{"formula": "ordered Hf0.5Zr0.5O2", "sg": "I41/a", "case": "conduction-band electrons", "xc": "HSE06 + SOC", "maximum PF/τ at 300 K with a Seebeck coefficient of at least 100 μV/K in magnitude [×10¹⁰ W/(m K² s)]": 4.4}
{"formula": "IrO2(110) on a CoSi2(110) substrate", "xc": "r2SCAN+rVV10", "ideal work of separation (W_sep) [J/m2]": 3.10, "d_min (film–substrate) [Å]": 1.77, "ΔΦ (film relative to the substrate) [eV]": 0.999}